Computed values

Formula	Symmetry	Functional	Result
TlTaS₃	Pnma	rev-vdW-DF2	conventional cell volume (20 atoms) 462.2 Å³; volume per atom 23.11 Å³
WC-type MoN	P-6m2	SevenNet-l3i5 (machine-learned potential)	conventional cell volume (Z = 1) 20.58 Å³